Formula	Symmetry	Case	Functional	Remark	Result
TiVW2	Immm	-	r²SCAN	-	unscreened intraband plasma energy 5.18 eV; lowest principal unscreened plasma frequency 4.24 eV; lowest-energy plasmon 10.54 eV; plasmonic quality factor −ε1/ε2 at 633 nm 0.01; percentage of solar radiation absorbed by an opaque slab 37 %; luminous transmittance T_lum for a 10 nm thin film 21 %
Ca5Mg	P-62m	-	PBEsol	-	volume per atom 36.9 A^3/atom
Ge2MoNi	P4mm	-	PBEsol	-	lowest optical phonon frequency at Γ (imaginary shown as negative) 55.07 cm-1
cubic C(110) covered by cubic ZrO2(110)	-	-	r²SCAN+rVV10 with HSE06 band edges	-	barrier height for holes going from ZrO2 to C -3.09 eV; barrier height for electrons going from C to ZrO2 -3.40 eV
Ba2S6ThZr	P2_1/c	-	r²SCAN+rVV10	-	number of electrons in occupied 5p states per Ba atom 6.0; barycentre of the filled part of the Ba 5p band referenced to the valence band edge Ev -11.73 eV; number of electrons in occupied 6d states per Th atom 2.4; number of electrons in occupied 5f states per Th atom 0.7; barycentre of the filled part of the Th 5f band referenced to the valence band edge Ev -1.00 eV; number of electrons in occupied 4d states per Zr atom 2.6
F3OV	P2_1/c	free holes	HSE06+SOC	The holes are so heavy that they may hop rather than move in bands, which the calculation assumes	Seebeck coefficient α for a doping density of 1e+18/cm³ at 300 K 813 uV/K; Seebeck coefficient α for a doping density of 1e+19/cm³ at 300 K 615 uV/K; Seebeck coefficient α for a doping density of 1e+20/cm³ at 300 K 417 uV/K; Seebeck coefficient α for a doping density of 1e+21/cm³ at 300 K 218 uV/K
O8V3Zn	Iba2	-	r²SCAN+U and HSE06	-	elastic stiffness constant C44 45.5 GPa; elastic stiffness constant C55 49.7 GPa; elastic stiffness constant C66 40.7 GPa
Ga9Hf2Y	P4/mmm	-	r²SCAN	-	principal component of the electric field gradient at the yttrium site 3.13 ×10²¹ V/m²; yttrium electric field gradient (EFG) asymmetry parameter 0.00; principal component of the electric field gradient at the hafnium site -4.90 ×10²¹ V/m²; hafnium electric field gradient (EFG) asymmetry parameter 0.00; magnitude of CQ(Hf) 399 MHz; highest Hf NQR frequency 85.6 MHz
Cu2HgS3SeSn	Cm	-	HSE06+SOC	-	intrinsic S at T = 600 K (DOS scattering model) -492 uV/K; intrinsic S at T = 900 K (DOS scattering model) -316 uV/K
Ti2CoGa2	I41/amd	-	r²SCAN	metallic, and in good metals electrons carry most of the heat	ratio of bulk to shear moduli (K/G) 1.78; longitudinal elastic wave velocity (vl) 6.15 km/s; shear wave velocity 3.48 km/s; mean sound velocity vm 3.87 km/s; TD 467 K; κL,min 1.2 W m-1 K-1
Cu4Nd3Sn4	Immm	-	r²SCAN	-	density of states at the Fermi level 0.21 per eV per atom
C22H24N4O4Zn	P-1	H vacancy, site 2i at 0.35 0.5 0.93, in equilibrium with the phases into which the crystal would decompose	r²SCAN+rVV10 with HSE06 band edges	-	formation energy with the Fermi level at midgap 1.02 eV
RhV	Cmmm	-	GAM	-	lowest optical phonon frequency at Γ (imaginary shown as negative) 141.3 cm-1
Y2NiCu3Al4	P-4m2	-	r²SCAN	-	elastic stiffness constant C11 169 GPa; elastic stiffness constant C12 55.2 GPa; elastic stiffness constant C13 86.1 GPa; elastic stiffness constant C33 143 GPa; elastic stiffness constant C44 38.0 GPa; elastic stiffness constant C66 46.9 GPa
C5Mo2Si3	R3m	-1% biaxial strain in the (0001) plane	PET-OMat-S (machine-learned potential)	-	lowest optical phonon frequency at Γ (imaginary shown as negative) 63.79 cm-1
cubic perovskite O3SnSr	-	electrons in the conduction band	HSE06+SOC	-	Seebeck coefficient α for a doping density of 1e+18/cm³ at 300 K -306 uV/K; Seebeck coefficient α for a doping density of 1e+19/cm³ at 300 K -130 uV/K; Seebeck coefficient α for a doping density of 1e+20/cm³ at 300 K -33 uV/K
Mn2Pd8Zn	C2/m	-	r²SCAN+SOC	-	magneto-crystalline anisotropy energy density K_MCA 0.13 MJ/m³; magnetocrystalline anisotropy energy 0.064 meV per magnetic atom
Au3PtSr2	Pmm2	-	r²SCAN	-	N_4d(EF) of Sr in states/(eV·Sr atom) 0.30; N_5d(EF) of Pt in states/(eV·Pt atom) 0.31; N_5d(EF) of Au in states/(eV·Au atom) 0.080
B4DyV	Pbam	-	r²SCAN	metallic, and in good metals electrons carry most of the heat	ratio of bulk to shear moduli (K/G) 1.06; longitudinal elastic wave velocity (vl) 8.31 km/s; shear wave velocity 5.37 km/s; mean sound velocity vm 5.90 km/s; TD 816 K; κL,min 2.3 W m-1 K-1
fcc Cu(110)/orthorhombic BaMgF4(010)	-	-	r²SCAN+rVV10	-	shortest distance across the interface 2.16 Å; dipole-induced potential shift at the interface 0.926 eV
NOP	Cc	-	PET-MAD-S 1.6 (machine-learned potential)	-	lowest optical phonon frequency at Γ (imaginary shown as negative) 212.8 cm-1
Au2Pd5Ti	I4/mmm	-	r²SCAN	-	smallest palladium–palladium separation d_min 2.71 Å; dNN(Ti–Pd) 2.71 Å; smallest gold–gold separation d_min 2.83 Å
La2Au4InSi3	P-4m2	-	r²SCAN	-	reflectance (λ = 450 nm) 50 %; reflectance (λ = 550 nm) 56 %; reflectance (λ = 633 nm) 52 %; reflectance (λ = 650 nm) 52 %
MgO9Ru2Sr3	P2_1/c	-	r²SCAN	-	E_hull 0.0 meV atom⁻¹; energy of cohesion 5.36 eV per atom; density ρ 5.76 g cm⁻³